When the (103) surface of Mg7SiN6 (Ibam) is calculated with r2SCAN, the E_surf is 1.6 J m-2.

We ran r2SCAN on a (021) slab of LaSi (lanthanum monosilicide) (Cmcm) (terminated by La over Si) and found that its E_surf is 0.8 J m-2.

We ran r2SCAN on the (10-14) surface of ErPt3Ga2 (P63/mmc) and found that its E_surf is 1.4 J m-2.

We ran r2SCAN on Re2Ta(112) surface (I4/mmm) and found that its E_surf is 3.3 J m-2.